Calculated properties

## GaIrSc2 (Fm-3m)
PET-OMAD-S (machine-learned potential) results
volume of the conventional unit cell (Z = 4): 273.6 Å³
volume per atom: 17.10 Å³

## In5Mn2Zr4 (P2/m)
DFT (PBE) results
volume of the conventional unit cell (Z = 1): 231.6 Å³

## Al7Mg12Ca2 (P-3)
r2SCAN meta-GGA results
volume of the conventional unit cell: 453.8 Å³
number of atoms in the cell: 21
volume per atom: 21.61 Å³

## ScLu3C3 (Cc)
DFT (PBEsol) results
volume of the conventional unit cell: 410.3 Å³
number of formula units Z: 4
volume per atom: 14.65 Å³

## SiGeSb2Se6 (R3)
rev-vdW-DF2 results
volume of the conventional unit cell (hexagonal axes, 30 atoms): 798.8 Å³

## BaBiO2I (C2/m)
r2SCAN+rVV10 results
volume of the conventional unit cell (20 atoms): 493.0 Å³

## TiZrSrBaO6 (Pmmm)
DFT-LDA results
volume of the conventional unit cell: 129.4 Å³
number of formula units Z: 1
volume per atom: 12.94 Å³

## CuAl (Pm-3m)
PET-OMAD-S (machine-learned potential) results
volume of the conventional unit cell: 25.81 Å³
number of atoms in the cell: 2

## Fe2CoNiB2 (Fmm2)
DFT-LDA results
volume of the conventional unit cell (24 atoms): 197.5 Å³

## RbNaOsO4 (I-4)
MACE-MPA-0 (machine-learned potential) results
volume of the conventional unit cell (14 atoms): 310.3 Å³

## Cd3O2Se (P-3m1)
DFT (PBEsol) results
volume of the conventional unit cell: 94.12 Å³
number of formula units Z: 1

## AgMgP (P4/nmm)
r2SCAN0 results
volume of the conventional unit cell (6 atoms): 104.8 Å³

## vacancy-ordered double perovskite cesium hexachlorotellurate(IV) (Fm-3m)
WC results
volume of the conventional unit cell (36 atoms): 1147 Å³

## SnAl2SrO6 (I-42m)
r2SCAN meta-GGA results
volume of the conventional unit cell: 206.5 Å³
number of atoms in the cell: 20

## BiSc4Te2Se (P2/m)
r2SCAN meta-GGA results
volume of the conventional unit cell: 197.1 Å³
number of atoms in the cell: 8
volume per atom: 24.64 Å³

## Al5NPAs3 (Cm)
DFT (PBEsol) results
volume of the conventional unit cell (Z = 2): 383.4 Å³

## In2AsP (P-4m2)
r2SCANh results
volume of the conventional unit cell: 107.4 Å³
number of formula units Z: 1

## GaZnAsO (Pca2_1)
DFT (PBEsol) results
volume of the conventional unit cell (Z = 4): 262.5 Å³

## CuNi2Sb (Fm-3m)
r2SCAN meta-GGA results
volume of the conventional unit cell: 208.0 Å³
number of formula units Z: 4

## bismuth ruthenium oxide (Fd-3m)
DFT (PBEsol) results
volume of the conventional unit cell (Z = 8): 1076 Å³
volume per atom: 12.23 Å³

## Ba4TiSb4 (P-43n)
r2SCAN+rVV10 results
volume of the conventional unit cell (Z = 8): 2894 Å³

## Sn8Mg8Sb15O (C2)
HSEsol results
volume of the conventional unit cell: 2047 Å³
number of formula units Z: 2

## TiIn3Y3Se8 (R-3m)
r2SCAN+rVV10 results
volume of the conventional unit cell (hexagonal axes): 1257 Å³
number of atoms in the cell: 45

## AlMg2AgO4 (I-42m)
r2SCAN meta-GGA results
volume of the conventional unit cell: 194.8 Å³
number of atoms in the cell: 16
volume per atom: 12.17 Å³

## Bi2YO4Cl (P4/mmm)
DFT (PBE) results
volume of the conventional unit cell (8 atoms): 137.8 Å³
volume per atom: 17.23 Å³

## rock-salt BaS (Fm-3m)
MACE-MPA-0 (machine-learned potential) results
volume of the conventional unit cell (Z = 4): 270.0 Å³

## Al3SbTe3 (R3m)
r2SCAN meta-GGA results
volume of the conventional unit cell (hexagonal axes, Z = 3): 651.6 Å³

## Mn3Pt (Pm-3m)
DFT (PBE) results
remark: not the ground state
volume of the conventional unit cell: 48.31 Å³
number of formula units Z: 1

## aravaipaite (Pb3AlF9·H2O) (P-1)
r2SCAN meta-GGA results
volume of the conventional unit cell: 413.1 Å³
number of formula units Z: 2

## Ni2Co2PtFe2 (C2/m)
DFT (PBEsol) results
volume of the conventional unit cell (Z = 2): 160.0 Å³
volume per atom: 11.43 Å³

## Fe2PbBaO5 (C2)
r2SCAN meta-GGA results
volume of the conventional unit cell: 298.1 Å³
number of formula units Z: 2

## Cr3NiAs4 (P2/m)
r2SCAN meta-GGA results
volume of the conventional unit cell: 129.4 Å³
number of atoms in the cell: 8